When Y$_2$Mn$_3$Ge$_5$ (space group No. 72) is calculated with DFT-PBE, the conventional cell volume is 680.0 Å³ and the number of atoms in the cell is 40. We ran DFT-r2SCAN on NiPd$_2$Co (space group No. 139) (remark: doubtful: it relaxed to a cell whose proportions differ from the given one's by over 8%) and found that its conventional cell volume (Z = 2) is 105.3 Å³ and its volume per atom is 13.16 Å³. When Lu4N2TeSSe (space group Cm) is calculated with DFT-r2SCAN, the conventional cell volume (Z = 2) is 392.0 Å³. We ran DFT (LDA) on MgPbS$_2$ (space group No. 186) and found that its conventional cell volume is 194.4 Å³ and its number of atoms in the cell is 8. When CaAsP$_2$ (space group No. 2) is calculated with DFT-r2SCAN, the conventional cell volume (8 atoms) is 173.1 Å³. When Ge3Si (space group P-3m1) is calculated with Tersoff (force field), the conventional cell volume is 175.5 Å³, the number of formula units Z is 2 and the volume per atom is 21.94 Å³. When W$_4$S$_3$Se$_5$ (space group No. 156) is calculated with MACE-MPA-0+D3(BJ) (machine-learned potential), the conventional cell volume is 234.1 Å³, the number of atoms in the cell is 12 and the volume per atom is 19.51 Å³. When Mg$_5$S$_3$TeSe (space group No. 44) is calculated with DFT-PBEsol, the conventional cell volume is 392.7 Å³ and the number of atoms in the cell is 20. When Ba$_5$Bi$_2$OTe (space group No. 123) is calculated with SevenNet-0+D3(BJ) (machine-learned potential), the conventional cell volume (Z = 1) is 349.5 Å³. When TiRuAu$_2$ (space group No. 123) is calculated with DFT-r2SCAN, the conventional cell volume (4 atoms) is 62.61 Å³. When Cs3Hg2CdF9 (space group P-3m1) is calculated with DFT-r2SCAN, the conventional cell volume is 282.3 Å³ and the number of atoms in the cell is 15. When Cs$_2$AgAuS$_2$ (space group No. 187) is calculated with vdW-DF3-opt1, the conventional cell volume is 169.8 Å³, the number of formula units Z is 1 and the volume per atom is 28.30 Å³. We ran r2SCAN+D4 on RhSCl (space group No. 186) and found that its conventional cell volume (6 atoms) is 114.8 Å³. We ran BEEF-vdW on AgIn$_2$NiBi$_2$ (space group No. 22) and found that its conventional cell volume (Z = 4) is 581.4 Å³. We ran DFT-r2SCAN on parawollastonite-type cadmium metasilicate and found that its conventional cell volume is 763.2 Å³, its number of atoms in the cell is 60 and its volume per atom is 12.72 Å³. We ran DFT-r2SCAN on ScTi$_3$Ni$_{12}$ (space group No. 187) and found that its conventional cell volume (16 atoms) is 185.6 Å³. When MgNi4Sb (space group F-43m) is calculated with DFT-r2SCAN, the conventional cell volume (Z = 4) is 315.5 Å³. We ran DFT-r2SCAN on Hf$_2$Ti$_4$C$_3$N$_3$ (space group No. 8) and found that its conventional cell volume (Z = 2) is 254.1 Å³. We ran DFT-PBEsol on MnCo$_2$Al$_2$Ga$_2$ (space group No. 42) and found that its conventional cell volume (Z = 8) is 723.2 Å³ and its volume per atom is 12.91 Å³. We ran DFT-PBEsol on SrFePtP$_2$ (space group No. 119) and found that its conventional cell volume is 173.3 Å³ and its number of formula units Z is 2. We ran DFT-r2SCAN on CuScOSe (space group No. 129) and found that its conventional cell volume (Z = 2) is 117.8 Å³. We ran DFT-PBE on Cs$_2$HBr (space group No. 123) and found that its conventional cell volume (4 atoms) is 145.1 Å³ and its volume per atom is 36.29 Å³. When Hf$_6$ZrTi$_2$ (space group No. 191) is calculated with DFT-PBEsol, the conventional cell volume is 184.9 Å³, the number of formula units Z is 1 and the volume per atom is 20.55 Å³. When PbGeSi$_6$ (space group No. 8) is calculated with r2SCAN+SOC, the conventional cell volume (16 atoms) is 358.7 Å³. When manganese bismuthide (MnBi) (space group No. 194) is calculated with PET-OMat-S (machine-learned potential), the conventional cell volume is 92.63 Å³ and the number of atoms in the cell is 4. We ran DFT-PBEsol on Ir$_4$Rh (space group No. 87) and found that its conventional cell volume is 139.5 Å³, its number of atoms in the cell is 10 and its volume per atom is 13.95 Å³. We ran MACE-MPA-0+D3(BJ) (machine-learned potential) on monoclinic zirconium oxide and found that its conventional cell volume (Z = 4) is 145.0 Å³. We ran DFT-PBEsol on Nb2RuIrO8 (space group Imm2) and found that its conventional cell volume (Z = 2) is 266.8 Å³. When K$_3$PtH$_6$ (space group No. 164) is calculated with DFT-r2SCAN, the conventional cell volume is 209.7 Å³ and the number of formula units Z is 1. When Hf$_4$AuSnN$_2$ (space group No. 187) is calculated with DFT-r2SCAN, the conventional cell volume is 129.7 Å³ and the number of formula units Z is 1. We ran r2SCAN+rVV10 on Pb7Bi4Te11Se2 (space group C2/m) and found that its conventional cell volume (Z = 2) is 1625 Å³ and its volume per atom is 33.86 Å³. When HfNb2N (space group P4/nmm) is calculated with r2SCAN+SOC, the conventional cell volume (Z = 2) is 120.6 Å³ and the volume per atom is 15.08 Å³.